Zr3CoAs2 (No. 62) / DFT-r2SCAN / number of electrons in occupied 4p states per As atom 3.8 / DOS-weighted average of E − EF over occupied As 4p states -4.38 eV
BaMgSn3 (I4mm) / DFT-r2SCAN / number of electrons in occupied 5p states per Ba atom 6.0 / DOS-weighted average of E − EF over occupied Ba 5p states -14.50 eV / number of electrons in occupied 5s states per Sn atom 1.6 / DOS-weighted average of E − EF over occupied Sn 5s states -7.23 eV / number of electrons in occupied 5p states per Sn atom 3.1 / DOS-weighted average of E − EF over occupied Sn 5p states -2.59 eV
ordered Hf0.2Ti0.8Ir (No. 123) / DFT-r2SCAN / number of electrons in occupied 5d states per Hf atom 3.1 / DOS-weighted average of E − EF over occupied Hf 5d states -3.04 eV / number of electrons in occupied 3d states per Ti atom 2.8 / DOS-weighted average of E − EF over occupied Ti 3d states -3.02 eV / number of electrons in occupied 5d states per Ir atom 8.0 / DOS-weighted average of E − EF over occupied Ir 5d states -3.68 eV
FeGe2 (I4/mcm) / DFT-r2SCAN / number of electrons in occupied 3d states per Fe atom 6.9 / DOS-weighted average of E − EF over occupied Fe 3d states -2.65 eV / number of electrons in occupied 4s states per Ge atom 1.5 / DOS-weighted average of E − EF over occupied Ge 4s states -8.62 eV / number of electrons in occupied 4p states per Ge atom 2.7 / DOS-weighted average of E − EF over occupied Ge 4p states -4.32 eV
Tl2Cu2MnBr6 (C2/m) / r2SCAN+U+rVV10 / number of electrons in occupied 6s states per Tl atom 2.0 / occupied Tl 6s band centre relative to the VBM -4.63 eV / number of electrons in occupied 6p states per Tl atom 0.8 / number of electrons in occupied 3d states per Cu atom 9.8 / occupied Cu 3d band centre relative to the VBM -1.12 eV / number of electrons in occupied 3d states per Mn atom 5.2
Zr2TiPd4As4 (No. 6) / DFT-r2SCAN / number of electrons in occupied 4s states per As atom 1.6 / DOS-weighted average of E − EF over occupied As 4s states -12.01 eV / number of electrons in occupied 4p states per As atom 3.7 / DOS-weighted average of E − EF over occupied As 4p states -4.07 eV
C14H11NO4S (No. 2) / r2SCAN+rVV10 / number of electrons in occupied 2p states per C atom 2.7 / occupied C 2p band centre relative to the VBM -5.12 eV / number of electrons in occupied 1s states per H atom 0.7 / occupied H 1s band centre relative to the VBM -5.79 eV / number of electrons in occupied 2p states per O atom 4.4 / occupied O 2p band centre relative to the VBM -4.37 eV
C2H6CuISe (No. 14) / r2SCAN+rVV10 / number of electrons in occupied 3d states per Cu atom 9.8 / occupied Cu 3d band centre relative to the VBM -1.48 eV / number of electrons in occupied 2p states per C atom 3.4 / number of electrons in occupied 1s states per H atom 0.6 / occupied H 1s band centre relative to the VBM -6.43 eV / number of electrons in occupied 4p states per Se atom 4.0
Sr2Pt4Ge3Bi (No. 115) / DFT-r2SCAN / number of electrons in occupied 6s states per Bi atom 1.8 / DOS-weighted average of E − EF over occupied Bi 6s states -11.52 eV / number of electrons in occupied 6p states per Bi atom 3.4 / DOS-weighted average of E − EF over occupied Bi 6p states -3.81 eV
Ba2AuZn3Ga4 (No. 115) / DFT-r2SCAN / number of electrons in occupied 4s states per Ga atom 1.6 / DOS-weighted average of E − EF over occupied Ga 4s states -5.96 eV / number of electrons in occupied 4p states per Ga atom 2.8 / DOS-weighted average of E − EF over occupied Ga 4p states -2.34 eV
BaCO3 (R3m) / DFT-r2SCAN / number of electrons in occupied 5p states per Ba atom 6.0 / occupied Ba 5p band centre relative to the VBM -10.69 eV / number of electrons in occupied 2p states per C atom 1.4 / occupied C 2p band centre relative to the VBM -5.71 eV / number of electrons in occupied 2p states per O atom 4.9 / occupied O 2p band centre relative to the VBM -2.93 eV
tungsten difluoride dioxide (WO2F2) (No. 9) / r2SCAN+rVV10 / number of electrons in occupied 5d states per W atom 2.9 / occupied W 5d band centre relative to the VBM -4.60 eV / number of electrons in occupied 2p states per O atom 4.7 / occupied O 2p band centre relative to the VBM -2.67 eV / number of electrons in occupied 2p states per F atom 5.5 / occupied F 2p band centre relative to the VBM -3.40 eV
YSc5Ga3 (P63/mcm) / DFT-r2SCAN / number of electrons in occupied 4p states per Ga atom 2.8 / DOS-weighted average of E − EF over occupied Ga 4p states -1.86 eV
CaLaCuAu (No. 216) / DFT-r2SCAN / number of electrons in occupied 5d states per La atom 2.8 / DOS-weighted average of E − EF over occupied La 5d states -2.02 eV / number of electrons in occupied 4f states per La atom 0.2 / DOS-weighted average of E − EF over occupied La 4f states -2.11 eV / number of electrons in occupied 3d states per Cu atom 9.8 / DOS-weighted average of E − EF over occupied Cu 3d states -2.84 eV
Li3LaI6 (C2) / r2SCAN+rVV10 / number of electrons in occupied 5d states per La atom 1.8 / number of electrons in occupied 4f states per La atom 0.2 / occupied La 4f band centre relative to the VBM -0.74 eV / number of electrons in occupied 5p states per I atom 5.5 / occupied I 5p band centre relative to the VBM -1.23 eV
hcp Ir (P63/mmc) / DFT-r2SCAN / number of electrons in occupied 5d states per Ir atom 7.8 / DOS-weighted average of E − EF over occupied Ir 5d states -4.14 eV
K2ThF6 (No. 71) / DFT-r2SCAN / number of electrons in occupied 3p states per K atom 6.0 / occupied K 3p band centre relative to the VBM -8.86 eV / number of electrons in occupied 6d states per Th atom 1.1 / occupied Th 6d band centre relative to the VBM -2.02 eV / number of electrons in occupied 5f states per Th atom 0.6 / occupied Th 5f band centre relative to the VBM -0.98 eV
BaPdScS3 (No. 63) / DFT-r2SCAN / number of electrons in occupied 5p states per Ba atom 6.0 / DOS-weighted average of E − EF over occupied Ba 5p states -12.87 eV / number of electrons in occupied 4d states per Pd atom 9.0 / DOS-weighted average of E − EF over occupied Pd 4d states -2.76 eV / number of electrons in occupied 3d states per Sc atom 1.7 / number of electrons in occupied 3p states per S atom 4.9
Tl2VCl4 (No. 139) / r2SCAN+U+rVV10 / number of electrons in occupied 6s states per Tl atom 2.0 / occupied Tl 6s band centre relative to the VBM -4.37 eV / number of electrons in occupied 6p states per Tl atom 0.7 / number of electrons in occupied 3d states per V atom 3.6 / occupied V 3d band centre relative to the VBM -0.98 eV / number of electrons in occupied 3p states per Cl atom 5.5
Cm3Os2O10 (No. 2) / DFT-r2SCAN / Cm 6d PDOS per atom integrated over occupied states 1.1 / centroid of the occupied Cm 6d PDOS (EF = 0) -4.29 eV / Cm 5f PDOS per atom integrated over occupied states 7.1 / centroid of the occupied Cm 5f PDOS (EF = 0) -1.79 eV / number of electrons in occupied 5d states per Os atom 5.2 / DOS-weighted average of E − EF over occupied Os 5d states -5.52 eV
NiTiSnSe3 (No. 11) / r2SCAN+rVV10 / number of electrons in occupied 5p states per Sn atom 1.9 / number of electrons in occupied 4p states per Se atom 4.5 / DOS-weighted average of E − EF over occupied Se 4p states -3.88 eV
Rh2GaAl8 (No. 12) / DFT-r2SCAN / number of electrons in occupied 3p states per Al atom 2.0 / DOS-weighted average of E − EF over occupied Al 3p states -4.29 eV
Bi2Cu2InO4Se2 (No. 139) / r2SCAN+rVV10 / number of electrons in occupied 4p states per Se atom 4.8 / DOS-weighted average of E − EF over occupied Se 4p states -3.36 eV
Co2AsTe2 (No. 194) / r2SCAN+rVV10 / number of electrons in occupied 3d states per Co atom 8.0 / DOS-weighted average of E − EF over occupied Co 3d states -1.93 eV / number of electrons in occupied 4s states per As atom 1.7 / DOS-weighted average of E − EF over occupied As 4s states -11.72 eV / number of electrons in occupied 4p states per As atom 3.6 / DOS-weighted average of E − EF over occupied As 4p states -4.32 eV
Rh4BiSb12 (No. 204) / DFT-r2SCAN / number of electrons in occupied 4d states per Rh atom 8.4 / DOS-weighted average of E − EF over occupied Rh 4d states -3.00 eV / number of electrons in occupied 6s states per Bi atom 1.9 / DOS-weighted average of E − EF over occupied Bi 6s states -10.97 eV / number of electrons in occupied 6p states per Bi atom 2.9 / DOS-weighted average of E − EF over occupied Bi 6p states -2.57 eV
K3Hg2PaSe6 (No. 12) / r2SCAN+rVV10 / number of electrons in occupied 3p states per K atom 6.0 / occupied K 3p band centre relative to the VBM -13.39 eV / number of electrons in occupied 5d states per Hg atom 9.9 / occupied Hg 5d band centre relative to the VBM -6.24 eV / number of electrons in occupied 6d states per Pa atom 2.8 / number of electrons in occupied 5f states per Pa atom 1.7
Sc5Au4Sn (No. 123) / DFT-r2SCAN / number of electrons in occupied 3d states per Sc atom 1.9 / DOS-weighted average of E − EF over occupied Sc 3d states -2.36 eV / number of electrons in occupied 5d states per Au atom 9.6 / DOS-weighted average of E − EF over occupied Au 5d states -5.25 eV / number of electrons in occupied 5s states per Sn atom 1.5 / DOS-weighted average of E − EF over occupied Sn 5s states -7.87 eV
C4H6DyFO6 (C2/m) / r2SCAN+rVV10 / number of electrons in occupied 2p states per O atom 4.7 / occupied O 2p band centre relative to the VBM -2.94 eV / number of electrons in occupied 2p states per F atom 5.6 / occupied F 2p band centre relative to the VBM -2.65 eV
NaLaPd2In4 (No. 38) / DFT-r2SCAN / number of electrons in occupied 5d states per La atom 2.1 / DOS-weighted average of E − EF over occupied La 5d states -2.57 eV / number of electrons in occupied 4f states per La atom 0.2 / DOS-weighted average of E − EF over occupied La 4f states -1.82 eV / number of electrons in occupied 4d states per Pd atom 9.3 / DOS-weighted average of E − EF over occupied Pd 4d states -3.27 eV
Sc2MnGa5 (No. 139) / DFT-r2SCAN / number of electrons in occupied 3d states per Sc atom 2.1 / DOS-weighted average of E − EF over occupied Sc 3d states -2.11 eV / number of electrons in occupied 3d states per Mn atom 5.5 / DOS-weighted average of E − EF over occupied Mn 3d states -3.49 eV / number of electrons in occupied 4s states per Ga atom 1.1 / DOS-weighted average of E − EF over occupied Ga 4s states -6.50 eV
Ag2HgSiTe2Se2 (No. 5) / r2SCAN+rVV10 / number of electrons in occupied 4d states per Ag atom 9.9 / occupied Ag 4d band centre relative to the VBM -3.70 eV / number of electrons in occupied 5d states per Hg atom 10 / occupied Hg 5d band centre relative to the VBM -6.99 eV / number of electrons in occupied 3p states per Si atom 2.4 / number of electrons in occupied 5s states per Te atom 1.8
Sr2Zn6Si3 (No. 189) / DFT-r2SCAN / number of electrons in occupied 3d states per Zn atom 10 / DOS-weighted average of E − EF over occupied Zn 3d states -7.61 eV / number of electrons in occupied 3p states per Si atom 4.1 / DOS-weighted average of E − EF over occupied Si 3p states -2.80 eV